Calculated properties

Rb5As2Br2 (Cmce) was studied in r²SCAN+rVV10, where its energy above hull equals 10 meV/atom, its cohesive energy equals 2.64 eV/atom and its density equals 3.65 g/cm³.
InAl4BP6 (Cm, #8) was studied in MN15, where its computed band gap equals 2.99 eV.
Within r²SCAN, hexagonal Ho(OH)3 is found to have a rms displacement along one axis at 0 K (Ho) of 0.032 Å, a rms displacement along one axis at 0 K (O) of 0.060 Å and a rms displacement along one axis at 0 K (H) of 0.151 Å.
Within r²SCAN+U, Zn2FeSbO6 (R3, #146) is found to have a Curie Weiss temperature of -60 K.
Within HSE03, Fr2AgGaF6 (Fm-3m) (+1.5% biaxial strain in the (111) plane) is found to have a computed smallest direct gap of 4.576 eV, an energy relative to the unstrained cell of 1.649 meV/atom and a mean in-plane stress, positive in tension of 0.956 GPa.
CdSiGeO5 (C2/c, #15) was studied in HISS, where its lowest optical phonon at the zone centre (negative if imaginary) equals 33.74 cm⁻¹.
Pb3(B3O7)(NO3) (Pnma, #62) was studied in r²SCAN, where its computed band gap equals 3.51 eV.
the cubic BaO (100)/orthorhombic perovskite BaTiO3 (100) heterojunction, lattice match 3 was studied in r²SCAN+rVV10 with HSE06 band edges, where its valence offset (film less substrate) equals 0.0431 eV and its conduction offset (film less substrate) equals -0.245 eV.
Within r²SCAN+rVV10, C6H7K2NO9S (P-1, #2) is found to have an electron density of states mass of 10 m_e, an effective density of conduction states at 300 K of 8e+20 per cm³, a distance to the next conduction band of 0.06 eV, a hole density of states mass of 16 m_e, an effective density of valence states at 300 K of 1.6e+21 per cm³ and a distance to the next valence band of 0.12 eV.
Within r²SCAN, BaCu2HfS4 (I222, #23) (-1.2% [100] uniaxial strain) is found to have an energy relative to the unstrained cell of 0.727 meV/atom and a uniaxial stress, positive in tension of -0.807 GPa.
Zn vacancy in Zn5Se4S (R3m) (site 3a at 0 0 0.2) was studied in r²SCAN with HSE06 band edges (remark: further charges may be stable), where its unpaired electrons (charge +2) equals 0.00, its unpaired electrons (charge -1) equals 1 and its unpaired electrons (charge -2) equals 0.00.
amorphous Ta50B22N28 (at.%) was studied in r²SCAN (remark: a learned potential made the glass), where its density equals 13.147 g/cm³, its mean coordination equals 9.247, its mean bond length equals 2.531 Å and its formation energy equals -0.641 eV/atom.